According to DFT (PBEsol), Al4PAs2Sb [Cm] has a volume of the unit cell of 378.5 Å³ and a number of formula units Z of 2.
At the SevenNet-l3i5 (machine-learned potential) level, Al2Si2SO5 [Cm] shows a unit cell volume of 243.4 Å³ and a number of atoms in the cell of 20.
At the r2SCAN+rVV10 level, Sr3Mg4Ge4 [Immm] shows a unit cell volume of 527.8 Å³ and a number of atoms in the cell of 22.
According to r2SCAN meta-GGA, KCd4Tl [Cmmm] has a unit cell volume (12 atoms) of 332.0 Å³.
At the r2SCAN+rVV10 level, Rh2Ge3Te3 [Pca2_1] shows a volume of the conventional unit cell of 720.0 Å³, a number of atoms in the cell of 32 and a volume per atom of 22.50 Å³.
According to BLYP, BaZrN2 [P4/nmm] has a unit cell volume (Z = 2) of 153.2 Å³ and a volume per atom of 19.15 Å³.
According to SevenNet-l3i5 (machine-learned potential), PtCoSi4 [P4/mmm] has a cell volume V of 85.60 Å³ and a number of formula units Z of 1.
According to r2SCAN meta-GGA, Fe3CoSi4 [P1] has a unit cell volume of 259.4 Å³ and a number of formula units Z of 3.
According to DFT (PBEsol), Ti2CN4 [P-3m1] has a volume of the unit cell of 72.27 Å³ and a number of atoms in the cell of 7.
According to r2SCAN meta-GGA, MoIr7 [Fm-3m] has a unit-cell volume (32 atoms) of 459.2 Å³.
At the r2SCAN meta-GGA level, NiRh2Pt [I-4m2] shows a unit cell volume of 107.7 Å³, a number of atoms in the cell of 8 and a volume per atom of 13.46 Å³.
At the MS2 level, ZrCrN2 [P4/mmm] shows a unit cell volume (Z = 1) of 42.68 Å³.